DFT results

Crystal; Symmetry; Functional; Result
N6 Pu1 Sr3 Th2; C2/m; DFT-r2SCAN; "m_h* (4° from a) 0.45 m_0; hole effective mass along [010] 1.2 m_0; hole eff. mass (4° from ab-plane normal) 2.4 m_0"
F7 K2 Mn2 Rb1; I4/mmm; r2SCAN+U; hole effective mass m_h* in the (001) plane 28 m_0
SrZn2As2; P-3m1; DFT-r2SCAN; "hole effective mass m_h* in the (001) plane 0.27 m_0; hole effective mass along the c axis 0.63 m_0"
SrZn2AsN; Cmcm; DFT-r2SCAN; "effective hole mass parallel to a 0.080 m_0; hole effective mass along the c axis 0.54 m_0; hole effective mass along [010] 3.0 m_0"
K3 O7 Si2 Tm1; P6_3/mcm; DFT-r2SCAN; "hole effective mass m_h* in the (001) plane 1.5 m_0; hole effective mass along the c axis 9.0 m_0"
manganocolumbite (manganese(II) niobate); -; r2SCAN+U; "effective hole mass parallel to a 6.3 m_0; hole effective mass along the c axis 11 m_0; hole effective mass along [010] 15 m_0"
huntite-type YGa3(BO3)4; R32; DFT-r2SCAN; "hole effective mass m_h* in the (001) plane 4.0 m_0; hole effective mass along the c axis 13 m_0"
Cd1 F6 Tl1 V1; Imma; r2SCAN+U; hole effective mass along [010] 2.9 m_0
Ca1 O4 Rb2 Zn2; C2/m; DFT-r2SCAN; "hole effective mass along [010] 1.7 m_0; m_h* (2° from c) 3.7 m_0; hole effective mass at 2 degrees from the direction perpendicular to the bc plane 19 m_0"
AlH2P3O10·2H2O; P2/c; r2SCAN+rVV10; "m_h* (3° from c) 2.2 m_0; hole effective mass along [010] 4.9 m_0; hole effective mass at 3 degrees from the direction perpendicular to the bc plane 25 m_0"
kesterite Ag2ZnSnTe4; -; r2SCAN+rVV10; "hole effective mass m_h* in the (001) plane 0.48 m_0; hole effective mass along the c axis 0.34 m_0"
C10H9NO6Zn; P-1; r2SCAN+rVV10; "hole mass 2° off [1−11] 9.0 m_0; hole mass 14° off [111] 27 m_0"
C6H20Cl4N4; C2/m; r2SCAN+rVV10; "hole effective mass at 12 degrees from the direction perpendicular to the bc plane 3.2 m_0; m_h* (12° from c) 11 m_0; hole effective mass along [010] 12 m_0"
Br8 H2 Pu1 Rb1; P-1; r2SCAN+rVV10; "hole mass 4° off [111] 1.8 m_0; hole mass 9° off [1−11] 8.6 m_0; hole mass 11° off [10−1] 26 m_0"
La2 N4 Sn1 Sr1; Cmcm; DFT-r2SCAN; "effective hole mass parallel to a 1.3 m_0; hole effective mass along [010] 3.3 m_0; hole effective mass along the c axis 5.0 m_0"
F3 K1 O1 Te1; P4_2/n; DFT-r2SCAN; hole effective mass m_h* in the (001) plane 3.8 m_0
rubidium lanthanum tungstate; C2/m; DFT-r2SCAN; "hole effective mass at 11 degrees from the direction perpendicular to the bc plane 2.7 m_0; hole effective mass along [010] 8.3 m_0; m_h* (11° from c) 24 m_0"
C16H11NO; P-1; r2SCAN+rVV10; "hole mass 14° off [111] 3.8 m_0; hole mass 19° off [11−1] 7.0 m_0; hole mass 23° off [1−10] 20 m_0"
Cr2 Cs1 Fe1 O8; P-3; r2SCAN+U; "hole effective mass m_h* in the (001) plane 5.3 m_0; hole effective mass along the c axis 11 m_0"
C15H30O4; P1; r2SCAN+rVV10; "m_h* (2° from c) 5.1 m_0; effective mass of holes at 2° to the b-axis 6.1 m_0"
Co2 F6 Zn1; P-31m; r2SCAN+U; hole effective mass m_h* in the (001) plane 15 m_0
CH8N4O4S; P-1; r2SCAN+rVV10; "effective mass of holes at 11° to the b-axis 7.2 m_0; m_h* (4° from a) 16 m_0; hole eff. mass (7° from ab-plane normal) 47 m_0"
KLuGeS3; P21/m; r2SCAN+rVV10; "hole effective mass along [010] 0.41 m_0; effective mass of holes in the [101] direction 1.6 m_0; hole mass 14° off [10−1] 22 m_0"
Ag1 Br4 Cs1 Tl2; Cmcm; r2SCAN+rVV10; "hole effective mass along the c axis 0.71 m_0; effective hole mass parallel to a 0.88 m_0; hole effective mass along [010] 1.9 m_0"